DFT results

With PBEsol, we obtain for ScGaAl2N4 (Pm, #6) (Pm atomic arrangement with 46% mixed pairs) a volume of 11.6 Å³ per atom.
Calculations on CoGa2Se4 (I-4, #82) with r2SCAN yield an energy above hull of 0.0 meV/atom, a cohesive energy of 3.54 eV/atom and a density of 5.10 g/cm³.
Calculations on La5ScIn6 (Immm, #71) with r2SCAN yield a bulk modulus of 53 GPa.
With r2SCAN, we obtain for HfCoCuIn (F-43m, #216) a log moment slope with log volume of 1.09 and a hydrostatic bulk modulus of 137 GPa.
With r2SCAN+U, we obtain for Yb2CuWO6 (C2/m) a sizes of spin moments (with spin-orbit coupling, Yb) of 0.37 μB and a net spin moment (with spin-orbit coupling) of 0.75 μB per formula unit.
Calculations on HoTaO4 (P2/c) with r2SCAN (remark: 4f levels left out) yield an energy above hull of 0.0 meV/atom, a density of 9.39 g/cm³ and a formation energy with spin-orbit coupling of -3.575 eV/atom.
With LAK, we obtain for TiSSe (Cc, #9) (remark: doubtful: it includes the strain energy of another functional's geometry) an energy relative to the I212121 order of 0.413 meV/atom.
With r2SCAN, we obtain for Cu4P3Se4 (P-1, #2) a formation energy of -0.19 eV per atom.
Calculations on CdSb2 (I4_122, #98) with HSE06+SOC yield a undoped conductivity over relaxation time (a, 300 K) of 0.00078 ×10¹⁸ per Ω m s, a undoped conductivity over relaxation time (a, 600 K) of 0.095 ×10¹⁸ per Ω m s, a undoped conductivity over relaxation time (a, 900 K) of 0.68 ×10¹⁸ per Ω m s, a undoped conductivity over relaxation time (c, 300 K) of 0.0017 ×10¹⁸ per Ω m s, a undoped conductivity over relaxation time (c, 600 K) of 0.19 ×10¹⁸ per Ω m s and a undoped conductivity over relaxation time (c, 900 K) of 1.4 ×10¹⁸ per Ω m s.
With r2SCAN+rVV10 shifted to the HSE06 gap, we obtain for CaPb2S3 (Immm) a refractive index at 589 nm (along a) of 3.31, a refractive index at 589 nm (along b) of 4.06 and a refractive index at 589 nm (along c) of 3.38.
With HSE06, we obtain for CsZn4SbO7 (P63mc) a theoretical band gap of 2.75 eV.
With SevenNet-0 (machine-learned potential), we obtain for ordered Rb2Te0.5Se0.5 (P4/mmm, #123) a bulk modulus of 12 GPa.
With SevenNet-l3i5 (machine-learned potential), we obtain for InSn (C2/m) a volume of 27.6 Å³ per atom.
With r2SCAN+rVV10, we obtain for Cs2TlI3 (Immm, #71) a nearest neighbours (Tl–I) of 3.53 Å and a nearest neighbours (Cs–I) of 3.74 Å.
With r2SCAN, we obtain for Ba8Pb2Sn3Sb3O24 (Pm-3m, #221) (remark: the magnetic order is undecided) a largest atomic moment of 0.08 μB, a magnetisation of 0.01 T and a size of the spin polarisation at Fermi level of 8 %.
Calculations on epsilon-Ti2N (P42/mnm) with r2SCAN yield a percent change of axes for 1 percent of volume (a) of 0.35 and a percent change of axes for 1 percent of volume (c) of 0.30.
With r2SCAN, we obtain for Ta2RhGa3 (P63/mmc) a states at Fermi level with spin-orbit coupling of 0.50 per eV per atom.
Calculations on HfZr2TiN4 (P-6m2, #187) with PBEsol yield a theoretical band gap of 0.00 eV.
Calculations on Zr2Mn3Al (C2/m) with r2SCAN yield a volume of 16.9 Å³ per atom.
With r2SCAN with hybrid band edges, we obtain for amorphous Si0.8Ti0.2O2 on 4H-SiC (remark: a learned potential made the glass; this method failed a lab check: barrier for electrons) an electron barrier of 1.64 eV.
Calculations on a (100) slab of RbZnInAs2 (C2/m, #12) (13.5 Å thick film) with HISS yield a theoretical band gap of 1.13 eV.
With r2SCAN, we obtain for YSc2S4 (Cmcm) a volume of 20.3 Å³ per atom.
With r2SCAN, we obtain for perovskite CsCaH3 (Pm-3m, #221) a shear modulus of 20.8 GPa, a Young's modulus of 48.7 GPa, a Poisson ratio of 0.17, a density of 3.00 g/cm³, a hydrostatic bulk modulus of 24.8 GPa and a universal anisotropy index of 0.00.
Calculations on K3Na3CdBr8 (R-3m, #166) with HSE06 yield a theoretical band gap of 4.60 eV.